Calculations on Al2 Sn3 V1 (space group C222<sub>1</sub>) with GGA-PBE yield a volume of the conventional unit cell of 528.7 Å³ and a number of atoms in the cell of 24. Calculations on Li1 Se2 Ta1 (space group P-6m2) with SCAN yield a unit cell volume of 73.78 Å³, a number of formula units Z of 1 and a volume per atom of 18.45 Å³. Calculations on Al7 N1 P6 (space group I-4m2) with r²SCAN+rVV10 yield a unit cell volume (28 atoms) of 521.0 Å³ and a volume per atom of 18.61 Å³. Calculations on Au2In (space group P63/mmc) with PET-OMat-S (machine-learned potential) yield a unit cell volume of 118.7 Å³ and a number of formula units Z of 2. With GGA-PBEsol, we obtain for Pd2Si (space group P-62m) a volume of the unit cell (9 atoms) of 124.9 Å³ and a volume per atom of 13.88 Å³. With r2SCAN meta-GGA, we obtain for HfRuGa (space group P-62m) a unit cell volume of 144.7 Å³ and a number of formula units Z of 3. Calculations on Ir1 Nb5 Ta6 (space group Immm) with r2SCAN meta-GGA yield a conventional cell volume (24 atoms) of 421.2 Å³ and a volume per atom of 17.55 Å³. Calculations on hcp Hf (space group P63/mmc) with r2SCAN meta-GGA yield a unit cell volume (2 atoms) of 44.66 Å³.